Ti3Cu4Ga2 in C2/m, No. 12 by r2SCAN -> modulus of rigidity 68.7 GPa, Young modulus 177 GPa, Poisson's ratio ν 0.28, density 7.14 g/cm3, bulk modulus 133 GPa, universal elastic anisotropy (AU) 0.44
Ga2Ge2O7 in P21/c, No. 14 by r2SCAN -> effective mass of conduction electrons along a direction inclined 19° to the reciprocal lattice vector a* 0.31 m_e, electron effective mass me* along the b direction 0.32 m_e, effective mass of electrons at an angle of 19° to the crystallographic c axis 0.33 m_e
Ti2W2Mn in I4/mmm by r2SCAN -> 11 component of the elastic stiffness tensor in Voigt notation 272 GPa, 12 component of the elastic stiffness tensor in Voigt notation 94.9 GPa, 13 component of the elastic stiffness tensor in Voigt notation 106 GPa, 33 component of the elastic stiffness tensor in Voigt notation 227 GPa, 44 component of the elastic stiffness tensor in Voigt notation 70.7 GPa, 66 component of the elastic stiffness tensor in Voigt notation 81.7 GPa
Y4Mg3Pt in P4/mmm, No. 123 by r2SCAN -> avg. Bader charge (Y) 1.19 e, avg. Bader charge (Mg) -0.77 e, avg. Bader charge (Pt) -2.46 e
Sr2YCu2FeO7 in Ima2 by r2SCAN+U -> 44 component of the elastic stiffness tensor in Voigt notation 68.8 GPa, 55 component of the elastic stiffness tensor in Voigt notation 50.9 GPa, 66 component of the elastic stiffness tensor in Voigt notation 53.0 GPa
Sr2YbNbO6 in P21/c by r2SCAN -> net magnetization 0.00 Bohr magnetons per atom
Ti13Se8S18 in P-3m1, (0001) surface by r2SCAN+rVV10 -> surface energy per unit area 0.19 J/m^2
ScPt in Cmcm, No. 63 by r2SCAN (remark: without LO-TO splitting) -> top zone-centre optical mode 224 1/cm
ferroelectric LiTaO3 in R3c, Mo on Li's site by r2SCAN with HSE06 band edges (remark: further charges may be stable) -> no. of unpaired e⁻ (charge +5) 0.00, no. of unpaired e⁻ (charge +4) 1, no. of unpaired e⁻ (charge +3) 2, no. of unpaired e⁻ (charge +2) 3, no. of unpaired e⁻ (charge +1) 2, no. of unpaired e⁻ (charge -1) 0.00
Hf3PtS8, V(S)[0] center (site 2 of 4) in a sheet, 36-atom host supercell by PBEsol -> VBM depth below vacuum 5.76 eV
BaAlGe3 in Fmm2 by r2SCAN -> minimum Al–Ge interatomic distance 2.64 Å, minimum Ba–Ge interatomic distance 3.44 Å
RbAuH4 in C2/c, No. 15 by r2SCAN -> electric field gradient (EFG) Vzz at rubidium nuclei 0.62 ×10²¹ V/m², asymmetry parameter of the electric field gradient at Rb 0.42, absolute value of the nuclear quadrupole coupling constant of rubidium 2.01 MHz, highest Rb NQR frequency 1.04 MHz